Calculated properties

Sr₉Ca₁₇SnO₂₇ (space group #160) | r2SCAN meta-GGA | magnetic moment 0.00 μB/formula unit